Calculated properties

hole in MgO | PBEsol+U | polaron self-trapping energy: 0.254 eV | activation energy for hopping: 0.370 eV | vertical (optical) detrapping energy: 1.84 eV